Simulation summary

Task: estimate the r2SCAN result for VMoF6 (vanadium molybdenum fluoride) (R-3, rhombohedral).
Answer: ρ_calc 4.13 g/cm^3 and crystal binding energy relative to isolated atoms 4.89 eV atom⁻¹

Task: estimate the PET-MAD-S 1.6 (machine-learned potential) result for VWN (vanadium tungsten nitride) (P4/nmm, tetragonal).
Answer: K0 273 GPa

Task: estimate the r2SCAN+rVV10 result for K2BeSi5S12 (P1, triclinic).
Answer: ρ_calc 2.35 g/cm^3, decomposition energy (negative if stable) 0 meV atom⁻¹ and crystal binding energy relative to isolated atoms 4.32 eV atom⁻¹

Q: What does a constant relaxation time in r2SCAN with spin-orbit coupling give for KLiHg2As2 (potassium lithium mercury arsenide) (P-3m1, trigonal) (temperature: 300)?
A: The undoped Seebeck coefficient at 300 K is -4 μV K⁻¹.